monoclinic La6P4TeSe [C2/m, no. 12] was studied in PBEsol (remark: doubtful: it relaxed to a cell whose proportions differ from the given one's by over 8%), where its polycrystalline longitudinal sound velocity equals 4.787 km s⁻¹, its isotropic aggregate VS equals 2.722 km s⁻¹ and its elastic Debye temperature θD equals 297.7 K.
Within r2SCAN, cubic CuKCs2F6 [Fm-3m, no. 225] is found to have a K0 of 41 GPa.
Within r2SCAN, orthorhombic Pb2Cs2I3Cl2Br [Amm2, no. 38] is found to have an orientationally averaged effective hole mass (harmonic average) of 0.233 m0 and a max. Γ phonon freq. (computed cell) of 215.7 1/cm.
Within r2SCAN, cubic AgBa2TeO6 [Fm-3m, no. 225] is found to have an imaginary dielectric function ε2 (interband only) at 0.5 eV of 1.6, an imaginary dielectric function ε2 (interband only) at 0.75 eV of 3.6, an imaginary dielectric function ε2 (interband only) at 1 eV of 2.6, an imaginary dielectric function ε2 (interband only) at 1.25 eV of 1.6, an imaginary dielectric function ε2 (interband only) at 1.5 eV of 4.3 and an imaginary dielectric function ε2 (interband only) at 2 eV of 1.8.
tetragonal FeCo2Si [P4/mmm, no. 123] was studied in r2SCAN, where its reflectance at 450 nm equals 55 %, its reflectance at 550 nm equals 55 %, its reflectance at 633 nm equals 50 % and its reflectance at 650 nm equals 49 %.
Within r2SCAN, the (010) facet of monoclinic ZnGePAs [Cc, no. 9] (11.8 Å film) is found to have an E_vac − E_CBM of 4.6 eV.
trigonal Hf2YN3 [P-3m1, no. 164] was studied in r2SCAN, where its stiffness coefficient c11 equals 460 GPa, its stiffness coefficient c12 equals 119 GPa, its stiffness coefficient c13 equals 142 GPa, its stiffness coefficient c33 equals 440 GPa, its stiffness coefficient c44 equals 184 GPa and its stiffness coefficient c14 equals 25.8 GPa.
N-ended ε-Fe2N-structured Ta2N (11−21) covered by Ag (001) was studied in r2SCAN+rVV10, where its separation work equals 1.58 J/m2, its W_adh (upper limit 2 × metal surface energy) equals 1.58 J/m2, its Young–Dupré contact angle equals 77 deg and its equilibrium interfacial distance d0 equals 1.78 Å.
Br substituting for Se (BrSe) in monoclinic GeIrSe [P2_1, no. 4] (site 2a at 0.34 0.26 0.94) was studied in r2SCAN with HSE06 band edges, where its donor level (+/0) above Ev equals 0.76 eV, its donor ionization energy (+/0) equals 0.59 eV, its acceptor ionization energy (0/−) equals 0.90 eV and its acceptor level (0/−) below Ec equals 0.45 eV.
Within r2SCAN, monoclinic Ga2Ni4Y3 [C2/m, no. 12] is found to have a plasma energy ħω_p of 3.45 eV, a root mean square (RMS) electron velocity on the Fermi surface of 3.79 ×10⁵ m/s, an electrical resistivity times electron MFP of 16.9 ×10⁻¹⁶ Ω m², an ωp,min of 2.54 eV, a Drude plasma energy (maximum over directions) of 4.49 eV and a resistivity–mean free path product along the best axis of 10.9 ×10⁻¹⁶ Ω m².
BaNi2S3 [Cmcm] was studied in r2SCAN, where its size of the Ni NMR quadrupolar coupling CQ equals 16.5 MHz and its frequency of the uppermost Ni NQR line equals 8.29 MHz.
rhombohedral InZnAu4Sc2 [R-3m, no. 166] was studied in r2SCAN, where its reflectance at 450 nm equals 43 %, its reflectance at 550 nm equals 53 %, its reflectance at 633 nm equals 63 % and its reflectance at 650 nm equals 65 %.